- HfIrRhNi (Pmmm): DFT-PBEsol unit-cell volume (4 atoms) 56.81 Å³, volume per atom 14.20 Å³